formula; space group; theory; formation energy per atom [eV per atom]
LiYCu4; No. 216; PET-MAD-S 1.6 (machine-learned potential); -0.20
Sr2ZnO2IBr; I4mm; r2SCAN+rVV10; -2.31